First-principles data

r2SCAN+rVV10 predicts that V2Te3 (space group C2/m) has an electron affinity of the monolayer of 4.64 eV, a monolayer thickness excluding van der Waals radii of 4.55 Å, a bulk interlayer spacing of 7.21 Å and a minimum interatomic separation between neighbouring layers of 3.97 Å.
r2SCAN+rVV10 predicts that monoclinic AsS2 (space group C2/m, monoclinic) has an electron affinity of the monolayer of 4.16 eV, a monolayer thickness excluding van der Waals radii of 2.84 Å, a bulk interlayer spacing of 4.78 Å and a minimum interatomic separation between neighbouring layers of 3.27 Å.